| Formula | Symmetry | Theory | Remark | Energy relative to the ordered P-6m2 structure [meV per atom] |
|---|---|---|---|---|
| ordered Zr$_2$Al$_{0.5}$In$_{0.5}$ | Pmmn | hybrid DFT (HSE06) | doubtful: it includes the strain energy of another functional's geometry | -4.359 |